Calculated properties

## Nb₃Mo₂CrC₂N₄ (Cm)
HSE06 results
unit cell volume (Z = 2): 242.8 Å³
volume per atom: 10.12 Å³

## YAlPAs (R3m)
HSE06 results
unit cell volume (hexagonal axes): 643.9 Å³
number of formula units Z: 6
volume per atom: 26.83 Å³

## Nd₅As₂Te (I4/mcm)
PBE results
unit cell volume: 900.8 Å³
number of atoms in the cell: 32

## Ni3P (I-4)
r2SCAN results
cell volume V: 342.4 Å³
number of formula units Z: 8
volume per atom: 10.70 Å³

## ZrSiS4 (I41/amd)
MS-B86bl results
unit cell volume (Z = 4): 518.3 Å³

## SnSiO₄ (C222₁)
PBE+D3(BJ) results
remark: doubtful: it relaxed to a cell whose proportions differ from the given one's by over 8%
cell volume V: 341.3 Å³
number of atoms in the cell: 24

## Ba2ZnIn (Fm-3m)
PBEsol results
volume of the conventional unit cell: 550.9 Å³
number of formula units Z: 4
volume per atom: 34.43 Å³

## ZrTeS₄ (C2/m)
PET-OMAD-S+D3(BJ) (machine-learned potential) results
volume of the unit cell: 258.1 Å³
number of atoms in the cell: 12
volume per atom: 21.51 Å³

## ScTa₂C₂ (R3̄m)
r2SCAN results
unit cell volume (hexagonal axes): 200.7 Å³
number of atoms in the cell: 15

## LaAuAl (P6̄m2)
r2SCAN results
conventional cell volume: 144.8 Å³
number of formula units Z: 2
volume per atom: 24.13 Å³

## In₂B₅N₄As₃ (Cm)
PBEsol results
unit cell volume (Z = 2): 353.7 Å³

## ZrW₂S₅Se (Cm)
r²SCAN+rVV10 results
volume of the conventional unit cell (Z = 2): 364.9 Å³
volume per atom: 20.27 Å³